According to LAK, ordered BeCdZn<sub>0.5</sub>Hg<sub>0.5</sub>S<sub>3</sub> (Cm) (remark: doubtful: it includes the strain energy of another functional's geometry) has a formation energy of -0.77 eV/atom. At the DFT (r2SCAN) level, LiMgAl3Si9O24 (R3) shows a formation energy of -2.97 eV/atom. According to DFT (r2SCAN), CaCu<sub>2</sub>Zn<sub>3</sub> (P6/mmm) has a formation energy of -0.24 eV/atom. According to r2SCAN+rVV10, K<sub>4</sub>CuIn<sub>5</sub>Se<sub>10</sub> (C2) has a formation energy of -0.94 eV/atom. At the DFT (r2SCAN) level, NiPdP (P4/nmm) shows a formation energy of -0.48 eV/atom. At the r2SCAN+rVV10 level, K<sub>3</sub>Ag<sub>3</sub>As<sub>2</sub> (R-3m) shows a formation energy of -0.42 eV/atom. According to rev-vdW-DF2, ordered Cd<sub>0.4</sub>Hg<sub>0.4</sub>Zn<sub>0.2</sub>S (I-4m2) (remark: doubtful: it includes the strain energy of another functional's geometry) has a formation energy of -0.51 eV/atom. At the DFT (r2SCAN) level, LiCu<sub>2</sub>Ge (Fm-3m) shows a formation energy of -0.17 eV/atom.